DFT results

DFT-r2SCAN gives Ru5CuBaO11 [P6_3mc] a conventional cell volume of 412.9 Å³, a number of atoms in the cell of 36 and a volume per atom of 11.47 Å³. DFT (LDA) gives SiSe2 [I-42d] a conventional cell volume (Z = 4) of 291.4 Å³ and a volume per atom of 24.28 Å³. PET-OMat-S (machine-learned potential) predicts that Na3GdBr6 [R3] has a conventional cell volume (hexagonal axes) of 974.6 Å³ and a number of formula units Z of 3. PET-OMAD-S (machine-learned potential) predicts that Cd2Cu2Ca3P4 [P-3m1] has a conventional cell volume (Z = 1) of 213.9 Å³ and a volume per atom of 19.45 Å³. DFT-PBE gives Ta3Nb3C2N4 [Pm] a conventional cell volume of 141.4 Å³ and a number of formula units Z of 1. PET-OMat-S (machine-learned potential) gives RuCoAl4 [I4/mmm] a conventional cell volume (Z = 2) of 193.1 Å³ and a volume per atom of 16.09 Å³. DFT-PBEsol predicts that Zr2HfC3 [P-3m1] has a conventional cell volume (Z = 1) of 75.32 Å³ and a volume per atom of 12.55 Å³. DFT-PBEsol gives PbK2SeTe [P2_1/m] a conventional cell volume of 400.9 Å³ and a number of atoms in the cell of 10. EAM (force field) predicts that PdCo [C2/m] has a conventional cell volume (Z = 4) of 105.3 Å³. DFT-PBEsol predicts that CoBaF4 [Cmc2_1] has a conventional cell volume of 350.2 Å³ and a number of formula units Z of 4. PET-MAD-S 1.6 (machine-learned potential) predicts that Al3PAs2 [P6_3mc] has a conventional cell volume of 265.6 Å³ and a number of atoms in the cell of 12. DFT-PBEsol predicts that CaZrMoO6 [P312] has a conventional cell volume of 119.5 Å³, a number of atoms in the cell of 9 and a volume per atom of 13.28 Å³.